| Crystal | Space group | Functional | Result |
|---|---|---|---|
| Fe8Hf3Ge | #160 | r²SCAN | Bader volume averaged over Hf sites 14.0 Å^3; Bader volume averaged over Fe sites 13.6 Å^3; Bader volume averaged over Ge sites 18.0 Å^3 |
| ScZrPdAu | Pmm2 | r²SCAN | Bader volume averaged over Sc sites 10.9 Å^3; Bader volume averaged over Zr sites 15.0 Å^3; Bader volume averaged over Pd sites 23.8 Å^3; Bader volume averaged over Au sites 25.9 Å^3 |